Calculated properties

MACE-MPA-0 (machine-learned potential) predicts that V_Si⁰ in Li2SiO3 (Cmc21, #36) (supercell size: 36 atoms, reference: pure elements) has a defect formation energy of 10.89 eV.

DFT-r2SCAN predicts that BaMg3(P2O7)2 (P21/c) (at 300 K) has a phonon thermal conductivity of 2.9 W/m-K, a lattice thermal conductivity without isotope scattering of 3.0 W/m-K, a lattice thermal conductivity κL for 100 nm grains of 2.2 W/m-K, a lattice thermal diffusivity (D_lat) of 1.3 mm²/s, a volumetric specific heat at constant volume of 2.25 MJ/(m³ K) and a specific-heat-weighted anharmonic phonon linewidth in percent of frequency of 1.7.

DFT-PBEsol predicts that a sheet of CdBr2 has an electron affinity (EA) of 3.84 eV.

r²SCAN+U predicts that the (102) Zn2Fe(PO4)2·4H2O surface (P21/c, #14) (outermost layer O, subsurface H) has an energy of occupied surface states above the valence band maximum of 0.27 eV and an isotropic part of the surface stress tensor (positive for tension) of 0.1 N/m.

DFT-r2SCAN predicts that NbScSb (Pnma, #62) has an electronic density of states N(EF) with SO coupling of 0.46 per eV per atom.

r²SCAN+rVV10 predicts that Ba3Se2S (C2/c, #15) (T/K = 600) has a phonon thermal conductivity of 2.4 W/m-K, a lattice thermal conductivity without isotope scattering of 2.4 W/m-K, a lattice thermal conductivity κL for 100 nm grains of 1.7 W/m-K, a lattice thermal diffusivity (D_lat) of 2.0 mm²/s, a volumetric specific heat at constant volume of 1.18 MJ/(m³ K) and a specific-heat-weighted anharmonic phonon linewidth in percent of frequency of 4.0.

DFT-r2SCAN gives InZnTiHf (P4mm, #99) a density of electronic states g(E) within roughly 0.2 eV on either side of the Fermi level of 0.926 states/eV per atom, a mean carrier speed at the Fermi energy of 2.704 10⁵ m/s, a direction-averaged ωp of 3.645 eV, a bare in-plane plasma frequency ωp,ab of 4.049 eV, a directionally averaged resistivity–mean free path product of 12.55 10⁻¹⁶ Ω m² and a ρλ perpendicular to the c-axis of 10.58 10⁻¹⁶ Ω m².

DFT-r2SCAN predicts that InAuNb6 (Pm-3, #200) has a calculated VBM–CBM gap of 0.00 eV.

r²SCAN+rVV10 predicts that Bi2Sn2La5 (Cmce, #64) has an average volume per atom of 33.8 Å^3/atom.

HSE06 + SOC predicts that Ti2Y2O5Se2 (I4/mmm, #139) has a thermoelectric power of the undoped crystal at 600 K with density-of-states scattering of 419 uV/K and a thermoelectric power of the undoped crystal at 900 K with density-of-states scattering of 124 uV/K.

DFT-r2SCAN gives Sn2In3RhCa3 (P-62m, #189) a plasma frequency of 3.65 eV, a root mean square (RMS) electron velocity on the Fermi surface of 4.60 ×10⁵ m/s, a ρ0λ product of 19.5 ×10⁻¹⁶ Ω m², a plasma frequency along the direction where it is lowest of 3.60 eV, a maximum plasma frequency of 3.67 eV and a product of resistivity and electron mean free path along the most favourable axis of 17.8 ×10⁻¹⁶ Ω m².

HSE06 + SOC gives Al0.3125Ga0.6875As0.75P0.25/In0.25Al0.75P on AlAs0.4375P0.5625(110) a conduction band discontinuity ΔEc (positive if higher in the second layer) of -0.344 eV, a valence band discontinuity ΔEv (positive if higher in the first layer) of 0.673 eV, a calculated band gap of the first layer of 1.846 eV and a calculated band gap of the second layer of 2.175 eV.

r²SCAN+rVV10 gives AgBrCl2 (R-3m, #166) a n(Ag 4d) per atom summed over filled states of 9.9, a silver 4d band centre (filled states only, valence band top at zero) of -2.37 eV, a n(Br 4p) per atom summed over filled states of 4.9, a bromine 4p band centre (filled states only, valence band top at zero) of -2.30 eV, a n(Cl 3p) per atom summed over filled states of 5.4 and a chlorine 3p band centre (filled states only, valence band top at zero) of -3.49 eV.

DFT-r2SCAN gives the (010) CoBaN3 surface (C2/m, #12) (outermost layer CoBaN3, subsurface CoBaN3, from the bulk band edges) a surface electron affinity (EA) of 2.25 eV.

DFT-PBEsol gives Mg2Hg2ZnS5 (R3m) a min. optical phonon freq. at Γ (imag. as negative) of 21.60 1/cm.

r²SCAN+D4 gives AlIn2F6 (C2/m, #12) a calculated VBM–CBM gap of 0.00 eV.

DFT-HSE06 gives P 2p3/2 in 2H-GaP a binding energy relative to the valence band maximum of 128.12 eV.

HISS predicts that HgFeCd2Te4 (Pmm2, #25) (uniaxially strained by +1.5% along [010]) has a highest spin moment of any atom of 3.691 μB, an E_strained − E_unstrained of 1.098 meV/atom and a uniaxial normal stress (compression negative) of 0.694 GPa.

r²SCAN+rVV10 predicts that Sb-121 Mossbauer data on AlK6Sb3 (P21/m, #11) has an average isomer shift relative to InSb of 0.99 mm/s.

r²SCAN+U gives Fe3Mn2Li5O10 (P-1, #2) an average Li Bader charge of 0.90 e, an average Mn Bader charge of 1.77 e, an average Fe Bader charge of 1.88 e and an average O Bader charge of -1.37 e.

r²SCAN+rVV10 predicts that trigonal GeSb4Te7 has a min. optical phonon freq. at Γ (imag. as negative) of 11.24 1/cm.

DFT-r2SCAN predicts that Al3TlS5 (C2/m, #12) has a hole eff. mass (6° from bc-plane normal) of 0.48 mₑ, a hole eff. mass (6° from c) of 1.9 mₑ and a hole mass along the b-axis of 2.3 mₑ.

r²SCAN+U gives CePbTlBr6 (P-31c, #163) an average Tl Bader charge of 0.75 e, an average Pb Bader charge of 1.22 e, an average Ce Bader charge of 1.99 e and an average Br Bader charge of -0.66 e.

r²SCAN+rVV10 shifted to the HSE06 gap predicts that C14H12O2 (P-1) has a principal refractive index at 589 nm (axis inclined 47° to c) of 1.63, a refractive index at 589 nm for light polarized at 44° to a of 1.91 and a principal refractive index at 589 nm (axis inclined 52° to c) of 1.99.

DFT-r2SCAN predicts that half-Heusler CoTiAs (remark: signs depend on the cell's orientation) has a second-order nonlinear coefficient d14 of 8.05 pm/V.

r²SCAN+rVV10 predicts that AuRbTe2 (P4/mbm, #127) has a ΔE_hull of 0.0 meV/atom, a cohesive energy Ec of 3.01 eV atom⁻¹, a density ρ of 6.43 g/cc and an E_form (SOC) of -0.596 eV atom⁻¹.

r²SCAN+rVV10 gives a Pd(111)/HfO2(111) (baddeleyite type) stack an interfacial separation of 1.76 Å.

r²SCAN+rVV10 gives Y2C (P-3m1, #164) a maximum local spin magnetic moment μ_spin within a sphere of 0.07 μB.

r²SCAN+rVV10 and r²SCAN gives Sb2O6S (P21212, #18) (remark: signs depend on the cell's orientation) a piezoelectric polarisation per unit strain, e14 of 0.04 C/m², a piezoelectric polarisation per unit strain, e25 of -0.27 C/m² and a piezoelectric polarisation per unit strain, e36 of -0.26 C/m².

DFT-r2SCAN gives SnCu2Ni2 (I4mm, #107) a min. optical phonon freq. at Γ (imag. as negative) of 110.2 1/cm.

DFT-PBEsol predicts that NaAlSnTe4 (I-4) has a ΔHf of -0.38 eV atom⁻¹.

r²SCAN with HSE06 band edges gives V_O in La4Si2O7Se3 (I41/amd, #141) (16h position, fractional coordinates 0, 0.03, 0.17, optimal growth conditions for forming this defect) (remark: further charges may be stable) a formation energy in the +2 charge state with the Fermi level at the valence band maximum of -1.15 eV, a formation energy in the +1 charge state with the Fermi level at the valence band maximum of 0.60 eV and a formation energy in the 0 charge state with the Fermi level at the valence band maximum of 1.54 eV.